Simulation summary

Compound & Symmetry & Theory & N(E_F) [per eV per atom] \\
\hline
MoTa₄Hf & C2/m, no. 12 & r²SCAN & 1.15 \\